DFT results

[r2SCAN+U] NaVCl3 (P312): unit cell volume (10 atoms) = 225.0 Å³
[DFT (PBE)] PbCl4 (P2_1/m, No. 11): unit cell volume (10 atoms) = 345.9 Å³, volume per atom = 34.59 Å³
[MACE-MPA-0 (machine-learned potential)] spinel Ga2CdO4 (Fd-3m, No. 227): unit cell volume = 664.8 Å³, number of formula units Z = 8
[DFT (PBEsol)] Au5IrCr2 (I4/mmm, No. 139): unit cell volume = 253.2 Å³, number of atoms in the cell = 16
[r2SCAN+U] Cr4CoMgO8 (F-43m, No. 216): unit cell volume (56 atoms) = 581.3 Å³, volume per atom = 10.38 Å³
[r2SCAN meta-GGA] Zr6RuN (P-1): unit cell volume (Z = 1) = 154.9 Å³
[PET-OMat-S (machine-learned potential)] KC (Immm): unit cell volume (8 atoms) = 214.9 Å³
[DFT (PBE)] CdSnO2 (Pm): unit cell volume (12 atoms) = 214.3 Å³, volume per atom = 17.86 Å³
[rigid-ion Morse (force field)] gamma-Ca2SiO4: unit cell volume = 387.9 Å³, number of atoms in the cell = 28
[r2SCAN+D3(BJ)] AuCu2SiS4 (I-42m): unit cell volume (16 atoms) = 291.4 Å³
[DFT (PBEsol)] Mn13Ge2 (P-1, No. 2): unit cell volume = 163.2 Å³, number of formula units Z = 1
[PET-OMat-S (machine-learned potential)] SnHfSrEuO6 (F-43m, No. 216): unit cell volume (Z = 4) = 560.2 Å³
[r2SCAN meta-GGA] Zr4SiC3 (P6_3/mmc, No. 194): unit cell volume = 234.9 Å³, number of formula units Z = 2, volume per atom = 14.68 Å³
[PET-OMat-S (machine-learned potential)] Co6MoSi6 (P6/mmm): unit cell volume (13 atoms) = 151.8 Å³, volume per atom = 11.68 Å³
[rev-vdW-DF2] WTa2Si6 (C222, No. 21): unit cell volume (Z = 2) = 256.1 Å³
[r2SCAN meta-GGA] AlMn2C (P6_3/mmc, No. 194): unit cell volume = 90.40 Å³, number of atoms in the cell = 8